1. C10H13CuN3O6 in P-1: r2SCAN+rVV10 total spin moment 0.00 μB per formula unit
2. Cu3Ni3Pt2 in Fmmm: PBEsol (remark: another spin order may be lower) total spin moment 1.08 μB per formula unit
3. NiRhGe in Pnma: r2SCAN+rVV10 total spin moment 0.00 μB per formula unit
4. Cd2O6SbSc in P2_1/c: r2SCAN total spin moment 0.00 μB per formula unit
5. Pt2Se6V in P-3m1: LDA (remark: another spin order may be lower) total spin moment 1.28 μB per formula unit
6. TcBr4 in I4/mmm: r2SCAN+rVV10 total spin moment 3.0 μB per formula unit
7. Be3Ga2O18Si6 in C222: r2SCAN total spin moment 0.00 μB per formula unit
8. BH6Y in P-3: PBE total spin moment 0.00 μB per formula unit
9. MgAgAs-type ErPdSb: HSE06 (remark: other calculations of this phase find no net moment) total spin moment 3.00 μB per formula unit
10. Cr2F8LiNa in Immm: r2SCAN+rVV10 (remark: another spin order may be lower) total spin moment 6.0 μB per formula unit
11. Al2CdS3Se in Pnma: HSE06+D3 total spin moment 0.00 μB per formula unit
12. CeCoP in I4_1md: r2SCAN total spin moment 0.1 μB per formula unit
13. NaPbSbTe3 in Cc: r2SCAN+rVV10 total spin moment 0.00 μB per formula unit
14. Ca3SnTe4 in P4/mmm: HSE06 total spin moment 0.00 μB per formula unit
15. CoPt in P4/nmm: HISS total spin moment 2.36 μB per formula unit
16. Al2B2O9Sr3 in P-3m1: r2SCAN total spin moment 0.00 μB per formula unit
17. Be6N3P in Ia-3: r2SCAN total spin moment 0.00 μB per formula unit
18. In3Ir2Sc3 in P-62m: r2SCAN total spin moment 0.00 μB per formula unit
19. MoNbSeTe3 in P3m1: optB86b-vdW total spin moment 0.38 μB per formula unit
20. CaAl2Si2 in P-3m1: r2SCAN total spin moment 0.00 μB per formula unit
21. Pt10Zr7 in Cmce: r2SCAN total spin moment 0.00 μB per formula unit
22. MgN4P2 in Pc: r2SCAN total spin moment 0.00 μB per formula unit
23. CdCu2O4Pt in Cmmm: r2SCAN+U total spin moment 0.00 μB per formula unit
24. Ba3Bi2RuO9 in P-3c1: r2SCAN total spin moment 0.00 μB per formula unit
25. K3O8V3 in P-3m1: PBE+U total spin moment 0.00 μB per formula unit
26. Cl8Li5MnNa in Immm: HSE06 (remark: another spin order may be lower) total spin moment 5.00 μB per formula unit
27. B2Ba2MnO6 in C2/m: r2SCAN+rVV10 (remark: not the ground state) total spin moment 5.00 μB per formula unit
28. MoNi4Rh4 in I4/mmm: PBE total spin moment 0.00 μB per formula unit
29. ISSb in F-43m: r2SCAN+rVV10 total spin moment 0.00 μB per formula unit
30. CdCl6KMn in C2/c: r2SCAN+U+rVV10 total spin moment 4.00 μB per formula unit
31. Au2CaNa2 in P4_2/mnm: r2SCAN total spin moment 0.00 μB per formula unit
32. F10NpRb4 in I4/m: r2SCAN+U total spin moment 1.00 μB per formula unit